DFT results

Rb5GdCr4O16 (P2/m), 155Gd Mössbauer spectrum | r2SCAN | isomer shift against a source in SmPd3 (Gd) 0.57 mm/s | quadrupole coupling (Gd) -9.66 mm/s | field gradient Vzz (Gd) -22.0 ×10²¹ V/m² | field gradient's asymmetry (Gd) 0.18
CuMgScSe3 (Cmcm) | r2SCAN | shear modulus 19.7 GPa | Young's modulus 53.4 GPa | Poisson ratio 0.35 | density 5.06 g/cm³ | hydrostatic bulk modulus 60.1 GPa | universal anisotropy index 4.3
monoclinic PaNdBa2As4 (P2/m, No. 10) | r2SCAN+rVV10 (remark: 4f levels left out) | energy above hull 4 meV/atom | density 6.46 g/cm³ | formation energy with spin-orbit coupling -1.468 eV/atom
Sc4MgAgGa2 (R-3m) | r2SCAN | plasma frequency 2.58 eV | rms Fermi velocity 2.53 ×10⁵ m/s | resistivity times mean free path 20.1 ×10⁻¹⁶ Ω m² | lowest plasma frequency 2.57 eV | highest plasma frequency 2.62 eV | resistivity times mean free path along best axis 19.6 ×10⁻¹⁶ Ω m²
Ti3Pd4Sb4 (I-42m) | HSE06 | computed band gap 0.99 eV
Mg2Zn3SeS4 (I-4m2), F on S's site, site 4f at 0 0.5 0.64, in the growth that favours it most | r2SCAN with HSE06 band edges | formation energy with Fermi level in mid gap 1.04 eV
orthorhombic HgCdMgTe3 (C2221, No. 20) | PET-MAD-S 1.6+D3(BJ) (machine-learned potential) | shear modulus (Hill average) 11.94 GPa | Young's modulus (Hill average) 32.59 GPa | Poisson's ratio (Hill average) 0.365 | longitudinal speed of sound in a polycrystal 3.101 km/s | transverse speed of sound in a polycrystal 1.430 km/s | elastic Debye temperature 147.8 K
orthorhombic Zn5Pd (Pmmn, No. 59) | r2SCAN | electrons per atom (filled shells, Pd 4d) 9.6 | band centre from the Fermi level (filled shells, Pd 4d) -3.64 eV | electrons per atom (filled shells, Zn 3d) 10 | band centre from the Fermi level (filled shells, Zn 3d) -7.95 eV
Sr8CoMn2N8 (C2/m) | r2SCAN | elastic constant (C46) 4.3 GPa
triclinic C6H16Br4CuN2 (P-1, No. 2) | r2SCAN+rVV10 | magnetic moment 0.00 μB/atom
tetragonal Ir4MgSi6 (I-42m, No. 121) | r2SCAN | wavelength (dip in reflectance) 670 nm | reflectance (dip in reflectance) 33 %
MnFe6Ga (P-6m2) | r2SCAN | largest atomic moment 3.91 μB | magnetisation 1.22 T | size of the spin polarisation at Fermi level 50 % | lead of parallel spins over the best other order -30 meV per magnetic atom
rhombohedral Ag2Co3Ta2 (R3m, No. 160) | PBEsol+DMFT | largest lasting moment of a d shell in the paramagnet 1.819 μB | largest instantaneous moment of a d shell 1.943 μB
tetragonal V3Nb2Cu15Se20 (P-42m, No. 111) | r2SCAN | volume 22.1 Å³/atom
orthorhombic CuY2Si (Amm2, No. 38) | r2SCAN | interband ε2 (3 eV) 8.2 | interband ε2 (5 eV) 8.2
monoclinic Ba2CuAs2O8 (C2/m, No. 12) | r2SCAN | elastic constant (C46) 2.5 GPa